Simulation summary

Rb2KAsBr6 (Fm-3m) / r²SCAN+rVV10 / mean electron mass: 0.57 m_e
Zr3TiRh2 (P4mm) / r²SCAN / absorption of a small sphere in water (400 to 700 nm): 13 μm²/μm³ / absorption of a small sphere in water (700 to 1350 nm): 4.2 μm²/μm³
KTlO (C2/m) / r²SCAN / elastic constant (C11): 35.3 GPa / elastic constant (C12): 12.9 GPa / elastic constant (C13): 13.3 GPa / elastic constant (C22): 58.3 GPa / elastic constant (C23): 13.7 GPa / elastic constant (C33): 55.6 GPa
WMo2Ga8 (C2/m) / r²SCAN / energy of formation: -0.07 eV/atom
Na2PtC2 (P-3m1), at 600 K / r²SCAN / frequency below which heat is carried in 100 nm grains (50%): 62 cm-1 / frequency below which heat is carried in 100 nm grains (90%): 590 cm-1
Ag3Au5 (P-1) / r²SCAN / mean Bader basin volume (Ag): 15.7 Å³ / mean Bader basin volume (Au): 18.5 Å³
CsCoS2 (Immm), -3.6% uniaxial strain along [001], other dimensions held / MACE-MPA-0 (machine-learned potential) (remark: doubtful: it relaxed to a cell whose proportions differ from the given one's by over 8%; without LO-TO splitting) / top optical phonon: 320 cm-1
CaZnGeO4 (Cmcm) / r²SCAN / highest polar longitudinal frequency: 808 cm-1
LiBaPu2N4 (Cmcm) / r²SCAN / resistivity times mean free path along worst axis: 196 ×10⁻¹⁶ Ω m² / spin polarisation of current: 100 %
CaNi4O8 (R-3m) / r²SCAN+DMFT at 600 K / magnetic ions' share of the states at the poorer edge of the gap by DMFT, taken as 0 if there is no gap or a wide band sets it: 0.00 %
In3PaSn2Te6 (C2/m) / r²SCAN+rVV10 / electrons per atom (filled shells, Sn 5s): 1.9 / band centre from the valence band top (filled shells, Sn 5s): -6.14 eV / electrons per atom (filled shells, Sn 5p): 1.9 / electrons per atom (filled shells, Te 5s): 1.7 / band centre from the valence band top (filled shells, Te 5s): -11.28 eV / electrons per atom (filled shells, Te 5p): 4.2
Sr2CaO3 (P-3m1), (10-12) surface, ending in Sr2CaO3 over Sr2CaO3, from the bulk band edges / r²SCAN / surface electron affinity: 0.22 eV
MgMn4O8 (C2), N_{O} defect (site 4 of 4), 1 in 16 / PBEsol / substitution energy: 3.25 eV
SrCaSe2 (P4/mmm) / r²SCAN+rVV10 / hole mass (in the ab plane): 0.77 m_e / hole mass (along c): 0.80 m_e
chalcopyrite cadmium germanium diarsenide, C_{As} defect / HSE06 / transition level above valence band (0/-1): 0.01 eV / transition level below conduction band (0/-1): 0.51 eV
orthorhombic InGaN2 (010) [wurtzite (10-10)] grown on trigonal germanium dioxide (10-10) / r²SCAN+rVV10 / shortest distance across: 1.83 Å